Calculated properties

TiCrTe4 in P2/m, #10 / r²SCAN+rVV10 / shear modulus: 12.4 GPa / Young's modulus: 32.7 GPa / Poisson ratio: 0.32 / density: 6.16 g/cm³ / hydrostatic bulk modulus: 28.9 GPa / universal anisotropy index: 1.6